Calculated properties

Hg4SSe3 (C2/m) was studied in r2SCAN, where its cell volume V equals 370.2 Å³ and its number of atoms in the cell equals 16.